Calculated properties

Ba2MgMo4O10(SeO3)4 (space group P1, No. 1) by r²SCAN+U → volume 15.2 Å³ per atom
Sc3GeN (space group Cmcm, No. 63) by r2SCAN meta-GGA → electron phonon coupling lambda 0.31, three lowest branches share of lambda 24 %, superconducting temperature 0.00 K, superconducting temperature anisotropic 0.14 K, Sommerfeld coefficient with phonon enhancement 8.0 mJ/(K² mol of formula units), states of both spins at Fermi level 0.52 per eV per atom
chalcopyrite AgAlTe2, tellurium on the aluminum site, in the growth that favours it most by r²SCAN+rVV10 with HSE06 band edges → formation energy with Fermi level at valence band top (charge +2) 1.46 eV, formation energy with Fermi level at valence band top (charge +1) 1.02 eV, formation energy with Fermi level at valence band top (charge 0) 1.55 eV, formation energy with Fermi level at valence band top (charge -1) 2.53 eV, formation energy with Fermi level at valence band top (charge -2) 4.28 eV, formation energy with Fermi level at valence band top (charge -3) 6.10 eV
BaPdSnSi2 (space group I4mm, No. 107) by r2SCAN meta-GGA → resistivity at 300 K 19.7 μΩ cm